DFT results

Q: What does r2SCAN+rVV10 give for KBiGeTe3 [P3m1]?
A: The band centre from the valence band top (filled shells, Ge 4s) is -6.80 eV, the electrons per atom (filled shells, Ge 4p) is 2.1, the electrons per atom (filled shells, Te 5s) is 1.8, the band centre from the valence band top (filled shells, Te 5s) is -10.51 eV, the electrons per atom (filled shells, Te 5p) is 4.5 and the band centre from the valence band top (filled shells, Te 5p) is -1.91 eV.

Task: estimate the r²SCAN result for MnNi2Rh [I-4m2].
Answer: resistivity times mean free path along worst axis 11.5 ×10⁻¹⁶ Ω m²

Q: What does r²SCAN give for CeGd4P5 [C2/m]?
A: The nearest neighbours (Gd–P) is 2.87 Å and the nearest neighbours (Ce–P) is 2.90 Å.

Q: What does r2SCAN + spin-orbit coupling give for Sc2Co3Ni [P63/mmc]?
A: The orbital moments (spins along c, Co) is 0.065 μB, the orbital moments (spins along c, Ni) is 0.021 μB, the orbital moments (spins along a, Co) is 0.058 μB and the orbital moments (spins along a, Ni) is 0.014 μB.

Q: What does HSE give for the (010) surface of BaCaSi [Pnma] (7.5 Å film)?
A: The calculated band gap is 0.47 eV.

Q: What does r2SCAN+rVV10 give for CsCuNpSe3 [Cmcm]?
A: The field gradient Vzz (Cs) is 5.94 ×10²¹ V/m², the field gradient's asymmetry (Cs) is 0.73, the quadrupole coupling size (Cs) is 0.492 MHz, the highest NQR line (Cs) is 0.100 MHz, the field gradient Vzz (Cu) is -0.61 ×10²¹ V/m² and the field gradient's asymmetry (Cu) is 0.50.

Q: What does MS-B86bl give for LaCu2Ga2 [P4/nmm]?
A: The density of states within about 0.2 eV of the Fermi level is 0.624 states/eV per atom.

Task: estimate the r2SCAN+U result for KNaNpCl6 [P-31c].
Answer: energy above hull 0.0 meV/atom and density 2.95 g/cm³

Q: What does r²SCAN give for PdAuTeO6 [C2/c] (at a temperature of 300 K)?
A: The median free path (heat carriers) is 53 nm, the median speed (heat carriers) is 2.4 km/s and the median lifetime (heat carriers) is 24 ps.

Q: What does a dielectric-dependent hybrid + spin-orbit coupling give for KNb0.75Sb0.25O3/SrHfO3 on PrScO3(001)?
A: The hole barrier from the first layer into the second is 0.272 eV, the calculated first layer's gap is 3.094 eV and the calculated second layer's gap is 6.371 eV.

Q: What does r2SCAN+rVV10 give for Ba2Sr4N3I3 [P-3m1]?
A: The volume is 28.1 Å³ per atom.

Task: estimate the r²SCAN result for Ti3Rh2Sn3 [P-62m].
Answer: reflectance (450 nm) 49 %, reflectance (550 nm) 54 %, reflectance (633 nm) 55 % and reflectance (650 nm) 56 %